{"formula": "ScPtCuZn", "sg": "F-43m", "xc": "HSE06", "lowest optical phonon frequency at Γ (imaginary shown as negative) [1/cm]": 90.92}
{"formula": "Mn2OsSi", "sg": "F-43m", "xc": "PET-OMat-S (machine-learned potential)", "remark": "not the ground state", "lowest optical phonon frequency at Γ (imaginary shown as negative) [1/cm]": 225.4}
{"formula": "NiZnGa", "sg": "P42/mmc", "xc": "SevenNet-0 (machine-learned potential)", "lowest optical phonon frequency at Γ (imaginary shown as negative) [1/cm]": 30.41}
{"formula": "Mg2HgZnTe4", "sg": "Pmm2", "case": "-0.8% biaxial strain in the (100) plane", "xc": "r2SCAN+D3(BJ)", "lowest optical phonon frequency at Γ (imaginary shown as negative) [1/cm]": 23.99, "one-third of the trace of the high-frequency dielectric tensor": 7.029, "long-wavelength index of refraction (isotropic average)": 2.651}
{"formula": "corundum V2O3", "sg": "R-3c", "case": "+2% biaxial strain in the (11-20) plane", "xc": "PET-OMat-S (machine-learned potential)", "remark": "doubtful: it relaxed to a cell whose proportions differ from the given one's by over 8%", "lowest optical phonon frequency at Γ (imaginary shown as negative) [1/cm]": 202.0}
{"formula": "Rh2In3", "sg": "P-3m1", "xc": "GGA-PBEsol", "lowest optical phonon frequency at Γ (imaginary shown as negative) [1/cm]": 105.2, "phonon-limited basal-plane resistivity at 300 K [micro-ohm cm]": 13.62, "phonon-induced electrical resistivity in the c direction at 300 K [micro-ohm cm]": 18.47, "electron-phonon interaction constant lambda": 0.420, "electron MFP at 300 K [nm]": 7.588}
{"formula": "Na3Ag3Sb2", "sg": "R-3m", "xc": "r²SCAN", "lowest optical phonon frequency at Γ (imaginary shown as negative) [1/cm]": 42.69}
{"formula": "Hg2Zn3Se4Te", "sg": "R3m", "case": "+1% biaxial strain in the (0001) plane, other dimensions held", "xc": "GGA-PBEsol", "lowest optical phonon frequency at Γ (imaginary shown as negative) [1/cm]": 20.28}